Simulation summary

According to r²SCAN, D03-type V3Ga has an elastic stiffness C11 of 209 GPa, an elastic stiffness C12 of 123 GPa and an elastic stiffness C44 of 103 GPa. According to r²SCAN, La6RuIr2Pd [R3] has a 5d orbital population per Ir atom (occupied states) of 8.0, a DOS-weighted average of E − EF over occupied Ir 5d states of -2.62 eV, a 4d orbital population per Pd atom (occupied states) of 9.2 and a DOS-weighted average of E − EF over occupied Pd 4d states of -3.48 eV. According to r²SCAN, SiP2O7 [P21/c] has a bulk/shear modulus ratio of 1.53, a speed of longitudinal sound waves of 9.93 km/s, a transverse elastic wave velocity vt of 5.87 km/s, an average sound velocity of 6.50 km/s, a θD of 917 K and a minimum lattice contribution to the thermal conductivity of 2.7 W/(m·K). At the r2SCAN+rVV10 shifted to the HSE06 gap level, C26H36Al2Cl6N2 [P-1] shows an index of refraction at 589 nm for light polarized 48° from the c-axis of 1.33, a refractive index at 589 nm for light polarized at 37° to a of 1.64 and a n(589 nm, E nearly ⊥ ac) of 1.76.